{"formula": "Pd4SiGe3", "sg": "I4mm", "xc": "GGA-PBE", "unit cell volume [Å³]": 251.8, "number of formula units Z": 2}
{"formula": "LiCd₅O₃F₅", "sg": "R3m, no. 160", "xc": "SevenNet-l3i5+D3(BJ) (machine-learned potential)", "conventional cell volume (hexagonal axes) [Å³]": 643.3, "number of atoms in the cell": 42, "volume per atom [Å³]": 15.32}
{"formula": "MgZn3O4", "sg": "Pm-3m", "xc": "SCAN", "unit cell volume [Å³]": 76.68, "number of atoms in the cell": 8}
{"formula": "Na₆PBi", "sg": "P-6m2, no. 187", "xc": "PW91", "cell volume [Å³]": 224.4, "number of atoms in the cell": 8}